Calculated properties

Task: estimate the r2SCAN+rVV10 result for RbCrP2SeS6 in C2, monoclinic.
Answer: volume 24 Å³ per atom